Computed values

According to r2SCAN meta-GGA, Ba4B2ON4 in Cmce has an electric field gradient (EFG) V_zz at boron nuclei of -3.40 ×10²¹ V/m², an asymmetry parameter of the electric field gradient at B of 0.03, a B quadrupolar coupling constant C_Q (absolute value) of 3.33 MHz, a maximum boron nuclear quadrupole resonance (NQR) frequency of 1.67 MHz, an electric field gradient (EFG) V_zz at oxygen nuclei of 1.49 ×10²¹ V/m² and an asymmetry parameter of the electric field gradient at O of 0.09.